crystal; space group; system; functional; remark; defect formation energy [eV]
MoCr2; Fd-3m; neutral Mo-on-Cr antisite defect (Mo(Cr)), supercell size: 24 atoms, chemical potential limit: Mo-rich; optB86b-vdW; -; 0.77
Mn2FeGaC; P4/mmm; neutral Fe-on-Ga antisite defect (Fe(Ga)), 30-atom cell, chemical potentials of the pure elements; HSE; doubtful: it includes the strain energy of another functional's geometry; 0.67
Cs2Cd2SPo2; C2/m; neutral Cd-on-Po antisite defect (Cd(Po)), 28-atom cell, chemical potentials of the pure elements; PET-MAD-S 1.6 (machine-learned potential); -; 2.49
CsLi2YBr6; P1; neutral Br-site vacancy (V(Br)) (site 4 of 6), 30-atom cell, chemical potentials of the pure elements; LDA; doubtful: it includes the strain energy of another functional's geometry; 4.83
Mg2Zn2STe3; Pm; neutral Te-site vacancy (V(Te)) (site 2 of 3), 32-atom cell, chemical potentials of the pure elements; LDA; doubtful: it includes the strain energy of another functional's geometry; 3.24
Cs2K2HgAs2; R-3m; neutral Cs-on-K antisite, 28-atom cell, from the pure elements; HSE; doubtful: it includes the strain energy of another functional's geometry; 0.07
GaAlAs2; Cm; neutral Al vacancy, 40-atom cell, from the pure elements; r²SCAN; doubtful: it includes the strain energy of another functional's geometry; 1.58
YSc4AlN6; P3m1; neutral Y-on-Al antisite, 48-atom cell, from the pure elements; MACE-MPA-0 (machine-learned potential); -; -0.19
MnAu5Cu; P4/mmm; neutral Mn interstitial, 28-atom cell, from the pure elements; r²SCAN; -; -0.41
Zr3N2S; P63/mmc; neutral N interstitial (N(i)), 48-atom cell, chemical potentials of the pure elements; LDA; doubtful: it includes the strain energy of another functional's geometry; 0.91
ScWF6; Fm-3m; neutral W-site vacancy (V(W)), 32-atom cell, chemical potentials of the pure elements; GGA-PBEsol; -; -1.19
Au6In2Sn; C2/m; neutral Au-site vacancy (V(Au)) (next to 5 Au, 4 In and 1 Sn), 27-atom cell, chemical potentials of the pure elements; GGA-PBEsol; -; 0.31
orthorhombic Mn2B; Fddd; neutral Mn vacancy, site 16f at 0.12 0.29 0.12, Mn-rich; r²SCAN; -; 2.45
weberite-type Gd3NbO7; Cmcm; neutral Gd-site vacancy (V(Gd)), Wyckoff position 8g (0.23, 0.27, 0.25), Gd-rich limit; r²SCAN; -; 11.82
MgRh2PdB; P4/mmm; neutral B-on-Pd antisite defect (B(Pd)), 30-atom cell, chemical potentials of the pure elements; r²SCAN; -; 0.23
Sn3S4; C2/m; neutral S-site vacancy (V(S)), S-rich growth conditions; HSE06+D3; -; 1.48